{"formula": "NbV₂S₆", "sg": "No. 162", "xc": "PBEsol+DMFT", "electronic heat capacity coefficient γ [mJ/(mol K²)]": 34.083}
{"formula": "HgCd2S2Se", "sg": "I-4m2", "xc": "PBEsol", "lowest optical phonon at the zone centre (negative if imaginary) [cm⁻¹]": 32.59, "mean linear thermal expansion coefficient at 300 K [10⁻⁶/K]": 3.569, "mean Grüneisen parameter at 300 K": 0.413, "heat capacity at constant pressure at 300 K [J/(mol K)]": 141.60, "entropy at 298.15 K [J/(mol K)]": 246.18}
{"formula": "Zr₅PdIn₄", "sg": "No. 123", "xc": "r²SCAN", "energy above hull [meV/atom]": 30, "cohesive energy [eV/atom]": 4.68, "states at Fermi level [per eV per atom]": 0.60, "unenhanced Sommerfeld coefficient [mJ/(mol K²)]": 14.2, "density [g/cm³]": 8.01}
{"formula": "Hf3GeO8", "sg": "I-42m", "xc": "r²SCAN, quasi-harmonic to first order, at constant pressure, with the electrons' part, if any", "heat capacity at constant pressure at 300 K by r2SCAN [J/(mol K)]": 224}
{"formula": "SrAg2Zn", "sg": "Pnma", "xc": "r²SCAN", "energy above hull [meV/atom]": 30, "cohesive energy [eV/atom]": 2.48, "states at Fermi level [per eV per atom]": 0.45, "unenhanced Sommerfeld coefficient [mJ/(mol K²)]": 4.28, "density [g/cm³]": 6.85}
{"formula": "Nb4GaC2", "sg": "P63/mmc", "case": "double counting: fixed, bands: pbesol, kelvin: 600", "xc": "PBEsol+DMFT at 600 K with a fixed double counting", "magnetic ions' share of the states at the poorer edge of the gap by DMFT, taken as 0 if there is no gap or a wide band sets it [%]": 0.00, "electronic heat capacity coefficient by DMFT [mJ/(mol K²)]": 5.971}
{"formula": "Sr₃Ce₂PaN₆", "sg": "No. 12", "xc": "r²SCAN", "vibrational entropy (50 K) [J/(mol K)]": 25, "vibrational entropy (100 K) [J/(mol K)]": 95, "vibrational entropy (200 K) [J/(mol K)]": 230, "vibrational entropy (298 K) [J/(mol K)]": 331, "vibrational entropy (600 K) [J/(mol K)]": 528, "vibrational entropy (1000 K) [J/(mol K)]": 678}
{"formula": "CaGa2Se2S2", "sg": "Cccm", "xc": "r²SCAN", "vibrational entropy (50 K) [J/(mol K)]": 28.0, "vibrational entropy (100 K) [J/(mol K)]": 82.6, "vibrational entropy (200 K) [J/(mol K)]": 171.5, "vibrational entropy (298 K) [J/(mol K)]": 233.8, "vibrational entropy (600 K) [J/(mol K)]": 351.4, "vibrational entropy (1000 K) [J/(mol K)]": 438.9}
{"formula": "VAuGa", "sg": "No. 129", "xc": "r²SCAN", "energy above hull [meV/atom]": 40, "cohesive energy [eV/atom]": 3.84, "states at Fermi level [per eV per atom]": 0.58, "unenhanced Sommerfeld coefficient [mJ/(mol K²)]": 4.08, "density [g/cm³]": 11.36, "formation energy with spin-orbit coupling [eV/atom]": -0.204}
{"formula": "Ni3PtZn4", "sg": "Pmmm", "xc": "r²SCAN", "energy above hull [meV/atom]": 15, "cohesive energy [eV/atom]": 3.53, "states at Fermi level [per eV per atom]": 0.27, "unenhanced Sommerfeld coefficient [mJ/(mol K²)]": 5.12, "density [g/cm³]": 10.68, "formation energy with spin-orbit coupling [eV/atom]": -0.332}
{"formula": "Sr₃La₂N₄", "sg": "No. 12", "xc": "r²SCAN", "energy above hull [meV/atom]": 60, "cohesive energy [eV/atom]": 4.60, "states at Fermi level [per eV per atom]": 0.09, "unenhanced Sommerfeld coefficient [mJ/(mol K²)]": 1.98, "density [g/cm³]": 5.09}
{"formula": "InAl₂Sb₃", "sg": "No. 31", "xc": "PBEsol", "lowest optical phonon at the zone centre (negative if imaginary) [cm⁻¹]": 33.51, "mean linear thermal expansion coefficient at 300 K [10⁻⁶/K]": 3.671, "mean Grüneisen parameter at 300 K": 0.440, "heat capacity at constant pressure at 300 K [J/(mol K)]": 139.86, "entropy at 298.15 K [J/(mol K)]": 224.40}
{"formula": "SrPtSn₂Si", "sg": "No. 107", "xc": "r²SCAN", "energy above hull [meV/atom]": 44, "cohesive energy [eV/atom]": 4.37, "states at Fermi level [per eV per atom]": 0.27, "unenhanced Sommerfeld coefficient [mJ/(mol K²)]": 3.15, "density [g/cm³]": 7.78, "formation energy with spin-orbit coupling [eV/atom]": -0.629}
{"formula": "La₂Al₃Ge₄", "sg": "No. 64", "xc": "r²SCAN", "energy above hull [meV/atom]": 41, "cohesive energy [eV/atom]": 4.34, "states at Fermi level [per eV per atom]": 0.31, "unenhanced Sommerfeld coefficient [mJ/(mol K²)]": 6.57, "density [g/cm³]": 5.75}
{"formula": "TiNbCo4", "sg": "P4122", "xc": "PBEsol+DMFT", "electronic heat capacity coefficient γ [mJ/(mol K²)]": 38.658}
{"formula": "NaCu2SnF8", "sg": "Cmmm", "xc": "r²SCAN+U", "energy above hull [meV/atom]": 86, "states at Fermi level [per eV per atom]": 0.32, "unenhanced Sommerfeld coefficient [mJ/(mol K²)]": 9.0, "density [g/cm³]": 4.39, "formation energy with spin-orbit coupling [eV/atom]": -2.292}